Computed values

HSE06 hybrid DFT gives substitutional Ge on the Ga site at the Pt(001)/GaAs(001) interface (impurity sheet density 1.56×10¹⁴ cm⁻²) (remark: a coarse k-mesh; an idealized interface; the same calculation in r2SCAN failed its lab check on Si and Ge) a shift of the electron barrier (doped less clean) of 0.02 eV.

r2SCAN meta-GGA gives Sb in place of Ge at the interface of NiGe(101) on Ge(111) (1.79×10¹⁴ per cm²) (remark: an idealized interface; this method failed its lab check) a shift of the electron barrier (doped less clean) of 0.05 eV.

HSE06 hybrid DFT gives MoSi2(110)/Si(001) interface with Se substituted for Si (impurity sheet density 1.12×10¹⁴ cm⁻²) (remark: an idealized interface; the same calculation in r2SCAN failed its lab check) a shift of the electron barrier (doped less clean) of -0.45 eV.

r2SCAN meta-GGA predicts that H as an interstitial at the interface of NiGe(212) on Ge(001) (0.78×10¹⁴ per cm²) (remark: the Fermi level reaches a band edge; an idealized interface; this method failed its lab check) has a shift of the electron barrier (doped less clean) of -0.04 eV.